DFT results

TaMoNi14 (P4/mmm) was studied in r2SCAN, where its states at the Fermi level equals 0.99 per eV per atom. Sr2Zn3InGe4 (P-4m2) was studied in r2SCAN, where its states at the Fermi level equals 0.17 per eV per atom. Sr2Pd4Bi3As (P-4m2) was studied in r2SCAN, where its states at the Fermi level equals 0.46 per eV per atom. Within r2SCAN, LuPdGe (Imm2) is found to have a states at the Fermi level of 0.33 per eV per atom. Within r2SCAN, Ba2Pd6SnB (R-3m) is found to have a states at the Fermi level of 0.56 per eV per atom. Sc2Pd5Cu (Pbam) was studied in r2SCAN, where its states at the Fermi level equals 0.21 per eV per atom. Within r2SCAN, WFe2Ni (I-4m2) is found to have a states at the Fermi level of 0.57 per eV per atom. Ti6NbIn (Pm-3) was studied in r2SCAN, where its states at the Fermi level equals 1.09 per eV per atom. LaPt2AuSi (P4/nmm) was studied in r2SCAN, where its states at the Fermi level equals 0.46 per eV per atom. V6Cr5Ru (Immm) was studied in r2SCAN, where its states at the Fermi level equals 0.72 per eV per atom. Sc2CuAu2ZnAl2 (P-4m2) was studied in r2SCAN, where its states at the Fermi level equals 0.21 per eV per atom. Ti2Si2AsSe (P4mm) was studied in r2SCAN, where its states at the Fermi level equals 0.34 per eV per atom. Within r2SCAN, Fe4Ni5Rh4 (I4/m) is found to have a states at the Fermi level of 0.51 per eV per atom. ZrNbGe (I4/mmm) was studied in r2SCAN, where its states at the Fermi level equals 0.45 per eV per atom. Within r2SCAN, LaNi3Cu2 (Cmmm) is found to have a states at the Fermi level of 0.50 per eV per atom. Within r2SCAN, BaRhSi3 (I4mm) is found to have a states at the Fermi level of 0.35 per eV per atom. Ag3S2Br2 (C2/m) was studied in r2SCAN, where its states at the Fermi level equals 0.31 per eV per atom. Within r2SCAN, Sr2Pd4Ge3Si (P-4m2) is found to have a states at the Fermi level of 0.44 per eV per atom. Within r2SCAN, TiNbPd4 (Pmmm) is found to have a states at the Fermi level of 0.67 per eV per atom. La12Co6Ni (Im-3) was studied in r2SCAN, where its states at the Fermi level equals 0.91 per eV per atom. Within r2SCAN, La4Rh3Pd (Pmm2) is found to have a states at the Fermi level of 0.40 per eV per atom. Within r2SCAN, Ti2RuAl3 (P63/mmc) is found to have a states at the Fermi level of 0.62 per eV per atom. Within r2SCAN, Sc6MgHf (P4/mmm) is found to have a states at the Fermi level of 1.01 per eV per atom. Within r²SCAN+rVV10, Ba2Pd (R3m) is found to have a states at the Fermi level of 0.43 per eV per atom.